DFT results

With r²SCAN, we obtain for the niobium vanadium nitride NbV4N2 (C2/m, #12) a field gradient Vzz (Nb) of 5.45 ×10²¹ V/m², a field gradient's asymmetry (Nb) of 0.14, a quadrupole coupling size (Nb) of 42.2 MHz, a highest NQR line (Nb) of 7.02 MHz, a field gradient Vzz (N) of -0.56 ×10²¹ V/m² and a field gradient's asymmetry (N) of 0.55. Calculations on Pd2GeSb (P21/c, #14) with r²SCAN yield a field gradient Vzz (Ge) of -8.28 ×10²¹ V/m², a field gradient's asymmetry (Ge) of 0.49, a quadrupole coupling size (Ge) of 39.2 MHz, a highest NQR line (Ge) of 6.41 MHz, a field gradient Vzz (Sb) of 6.29 ×10²¹ V/m² and a field gradient's asymmetry (Sb) of 1. Calculations on CrNi6Zn (P4/mmm) with r²SCAN yield a field gradient Vzz (Cr) of 0.74 ×10²¹ V/m², a field gradient's asymmetry (Cr) of 0.00, a quadrupole coupling size (Cr) of 2.69 MHz, a highest NQR line (Cr) of 1.35 MHz, a field gradient Vzz (Zn) of 0.39 ×10²¹ V/m² and a field gradient's asymmetry (Zn) of 0.00. Calculations on ordered Hf0.25Zr0.75Se2 (R-3m, #166) with r2SCAN+rVV10 yield a field gradient Vzz (Hf) of -5.34 ×10²¹ V/m², a field gradient's asymmetry (Hf) of 0.00, a quadrupole coupling size (Hf) of 435 MHz, a highest NQR line (Hf) of 93.2 MHz, a field gradient Vzz (Zr) of -2.03 ×10²¹ V/m² and a field gradient's asymmetry (Zr) of 0.09. Calculations on Cr2Ti3Nb(PO4)6 (P1, #1) with r2SCAN+U yield a field gradient Vzz (Nb) of -6.29 ×10²¹ V/m², a field gradient's asymmetry (Nb) of 0.75, a quadrupole coupling size (Nb) of 48.6 MHz and a highest NQR line (Nb) of 7.72 MHz. Calculations on Cs6CaCl8 (R-3) with r2SCAN+rVV10 yield a field gradient Vzz (Cs) of 3.53 ×10²¹ V/m², a field gradient's asymmetry (Cs) of 0.41, a quadrupole coupling size (Cs) of 0.293 MHz, a highest NQR line (Cs) of 0.062 MHz, a field gradient Vzz (Ca) of 0.29 ×10²¹ V/m² and a field gradient's asymmetry (Ca) of 0.00. With r²SCAN, we obtain for Sc4Ru5In intermetallic (P4/mmm, #123) a field gradient Vzz (In) of -3.52 ×10²¹ V/m², a field gradient's asymmetry (In) of 0.00, a quadrupole coupling size (In) of 65.6 MHz and a highest NQR line (In) of 10.9 MHz. With r²SCAN, we obtain for the lanthanum nickel ruthenium arsenide LaNiRuAs2 (P4/nmm, #129) a field gradient Vzz (La) of -4.86 ×10²¹ V/m², a field gradient's asymmetry (La) of 0.00, a quadrupole coupling size (La) of 24.2 MHz, a highest NQR line (La) of 5.19 MHz, a field gradient Vzz (Ni) of -0.88 ×10²¹ V/m² and a field gradient's asymmetry (Ni) of 0.00. Calculations on the scandium tungsten carbide Sc2WC2 (C2/c, #15) with r²SCAN yield a field gradient Vzz (W) of -28.2 ×10²¹ V/m², a field gradient's asymmetry (W) of 0.49, a field gradient Vzz (C) of 1.30 ×10²¹ V/m² and a field gradient's asymmetry (C) of 0.58. With r2SCAN+rVV10, we obtain for Ba2IrCuN (P4/mmm) a field gradient Vzz (Ba) of -23.2 ×10²¹ V/m², a field gradient's asymmetry (Ba) of 0.03, a quadrupole coupling size (Ba) of 133 MHz, a highest NQR line (Ba) of 66.3 MHz, a field gradient Vzz (Cu) of -0.85 ×10²¹ V/m² and a field gradient's asymmetry (Cu) of 0.00. Calculations on Nb4AgGaC2 (P-6m2) with r²SCAN yield a field gradient Vzz (C) of 0.06 ×10²¹ V/m² and a field gradient's asymmetry (C) of 0.00. With r²SCAN, we obtain for CaPd2Al intermetallic (Pmmn, #59) a field gradient Vzz (Ca) of -2.94 ×10²¹ V/m², a field gradient's asymmetry (Ca) of 0.50, a quadrupole coupling size (Ca) of 2.90 MHz, a highest NQR line (Ca) of 0.606 MHz, a field gradient Vzz (Pd) of 8.02 ×10²¹ V/m² and a field gradient's asymmetry (Pd) of 0.59. With r2SCAN+U, we obtain for CsFe(HPO4)F2 (C2221, #20) a field gradient Vzz (Fe) of -2.93 ×10²¹ V/m², a field gradient's asymmetry (Fe) of 0.39, a field gradient Vzz (H) of 2.77 ×10²¹ V/m², a field gradient's asymmetry (H) of 0.12, a quadrupole coupling size (H) of 0.191 MHz and a highest NQR line (H) of 0.149 MHz. With r²SCAN, we obtain for Na2TmWO4(PO4) (Ibca, #73) a field gradient Vzz (P) of 1.50 ×10²¹ V/m² and a field gradient's asymmetry (P) of 0.19. With r2SCAN+rVV10, we obtain for TlAsI4 (C2/c, #15) a field gradient Vzz (Tl) of -10.7 ×10²¹ V/m², a field gradient's asymmetry (Tl) of 0.27, a field gradient Vzz (As) of 2.68 ×10²¹ V/m², a field gradient's asymmetry (As) of 0.31, a quadrupole coupling size (As) of 20.1 MHz and a highest NQR line (As) of 10.2 MHz. Calculations on the sodium indium plutonium bromide Na2InPuBr6 (R3, #146) with r2SCAN+U yield a field gradient Vzz (In) of 1.71 ×10²¹ V/m², a field gradient's asymmetry (In) of 0.17, a quadrupole coupling size (In) of 31.9 MHz and a highest NQR line (In) of 5.30 MHz. Calculations on tetragonal YOF with r²SCAN yield a field gradient Vzz (Y) of -3.03 ×10²¹ V/m², a field gradient's asymmetry (Y) of 0.00, a field gradient Vzz (O) of 0.66 ×10²¹ V/m², a field gradient's asymmetry (O) of 0.00, a quadrupole coupling size (O) of 0.411 MHz and a highest NQR line (O) of 0.123 MHz. Calculations on the zirconium nitride Zr5N2 (C2/c, #15) with r²SCAN yield a field gradient Vzz (N) of 0.67 ×10²¹ V/m², a field gradient's asymmetry (N) of 0.25, a quadrupole coupling size (N) of 0.329 MHz and a highest NQR line (N) of 0.267 MHz. With r2SCAN+rVV10, we obtain for Pb2EuI6 (R-3m) a field gradient Vzz (Pb) of 1.94 ×10²¹ V/m², a field gradient's asymmetry (Pb) of 0.00, a field gradient Vzz (Eu) of 0.61 ×10²¹ V/m², a field gradient's asymmetry (Eu) of 0.00, a quadrupole coupling size (Eu) of 13.3 MHz and a highest NQR line (Eu) of 4.00 MHz. With r²SCAN, we obtain for the aluminum titanium vanadium nitride AlTi2V2N3 (P63/mmc, #194) a field gradient Vzz (Al) of -4.24 ×10²¹ V/m², a field gradient's asymmetry (Al) of 0.05, a quadrupole coupling size (Al) of 15.0 MHz, a highest NQR line (Al) of 4.50 MHz, a field gradient Vzz (Ti) of -0.41 ×10²¹ V/m² and a field gradient's asymmetry (Ti) of 0.69. With r²SCAN, we obtain for the rhodium hydride Rh3H8 (Pm-3m, #221) a field gradient Vzz (Rh) of 2.28 ×10²¹ V/m², a field gradient's asymmetry (Rh) of 0.00, a field gradient Vzz (H) of -0.38 ×10²¹ V/m², a field gradient's asymmetry (H) of 0.00, a quadrupole coupling size (H) of 0.027 MHz and a highest NQR line (H) of 0.020 MHz. With r²SCAN, we obtain for YScZn10 (Pmmm) a field gradient Vzz (Y) of 1.95 ×10²¹ V/m², a field gradient's asymmetry (Y) of 0.30, a field gradient Vzz (Sc) of 1.57 ×10²¹ V/m², a field gradient's asymmetry (Sc) of 0.22, a quadrupole coupling size (Sc) of 8.34 MHz and a highest NQR line (Sc) of 1.78 MHz. With r²SCAN, we obtain for Sr2AuAl (P21/m) a field gradient Vzz (Al) of 1.08 ×10²¹ V/m², a field gradient's asymmetry (Al) of 0.13, a quadrupole coupling size (Al) of 3.84 MHz and a highest NQR line (Al) of 1.15 MHz. Calculations on Sc2V2Ge2C (I4/mmm) with r²SCAN yield a field gradient Vzz (Sc) of -4.31 ×10²¹ V/m², a field gradient's asymmetry (Sc) of 0.07, a quadrupole coupling size (Sc) of 22.9 MHz, a highest NQR line (Sc) of 4.92 MHz, a field gradient Vzz (V) of -11.0 ×10²¹ V/m² and a field gradient's asymmetry (V) of 0.16. Calculations on Cu2HgGeSe2S2 (Fmm2, #42) with r²SCAN yield a field gradient Vzz (Cu) of 1.97 ×10²¹ V/m², a field gradient's asymmetry (Cu) of 0.22, a quadrupole coupling size (Cu) of 10.5 MHz, a highest NQR line (Cu) of 5.28 MHz and a field gradient Vzz (Ge) of -0.91 ×10²¹ V/m². With r2SCAN+U+rVV10, we obtain for the rubidium strontium manganese bromide RbSrMnBr5 (C2/c, #15) a field gradient Vzz (Rb) of 4.05 ×10²¹ V/m², a field gradient's asymmetry (Rb) of 0.30, a quadrupole coupling size (Rb) of 13.1 MHz, a highest NQR line (Rb) of 6.63 MHz, a field gradient Vzz (Sr) of -5.79 ×10²¹ V/m² and a field gradient's asymmetry (Sr) of 0.11. With r²SCAN, we obtain for Rb3Ba2PaO6 (C2/m) a field gradient Vzz (Ba) of 18.5 ×10²¹ V/m², a field gradient's asymmetry (Ba) of 0.02, a quadrupole coupling size (Ba) of 106 MHz, a highest NQR line (Ba) of 52.9 MHz, a field gradient Vzz (Pa) of 21.2 ×10²¹ V/m² and a field gradient's asymmetry (Pa) of 0.01. Calculations on the potassium scandium protactinium telluride K3Sc2PaTe6 (C2/m, #12) with r2SCAN+rVV10 yield a field gradient Vzz (Sc) of -0.39 ×10²¹ V/m², a field gradient's asymmetry (Sc) of 0.22, a quadrupole coupling size (Sc) of 2.07 MHz and a highest NQR line (Sc) of 0.440 MHz. Calculations on the potassium lithium manganese bromide KLiMnBr4 (P21/m, #11) with r2SCAN+U+rVV10 yield a field gradient Vzz (K) of -0.98 ×10²¹ V/m², a field gradient's asymmetry (K) of 0.19, a quadrupole coupling size (K) of 1.44 MHz, a highest NQR line (K) of 0.722 MHz, a field gradient Vzz (Li) of -0.056 ×10²¹ V/m² and a field gradient's asymmetry (Li) of 0.26. Calculations on the strontium manganese platinum germanide Sr2MnPt3Ge4 (P-4m2, #115) with r²SCAN yield a field gradient Vzz (Sr) of 1.80 ×10²¹ V/m², a field gradient's asymmetry (Sr) of 0.37, a quadrupole coupling size (Sr) of 13.3 MHz, a highest NQR line (Sr) of 2.19 MHz, a field gradient Vzz (Mn) of 1.71 ×10²¹ V/m² and a field gradient's asymmetry (Mn) of 0.00. With r2SCAN+rVV10, we obtain for C12H8Cl2MnN4 (P21/c, #14) a field gradient Vzz (Mn) of -1.72 ×10²¹ V/m², a field gradient's asymmetry (Mn) of 0.49, a quadrupole coupling size (Mn) of 13.7 MHz, a highest NQR line (Mn) of 3.95 MHz, a field gradient Vzz (Cl) of -5.11 ×10²¹ V/m² and a field gradient's asymmetry (Cl) of 0.36. With r2SCAN+rVV10, we obtain for the lanthanum europium tin nitride LaEu2SnN (P4/mmm, #123) a field gradient Vzz (La) of -29.3 ×10²¹ V/m², a field gradient's asymmetry (La) of 0.00, a quadrupole coupling size (La) of 146 MHz, a highest NQR line (La) of 31.3 MHz, a field gradient Vzz (Eu) of -34.0 ×10²¹ V/m² and a field gradient's asymmetry (Eu) of 0.07.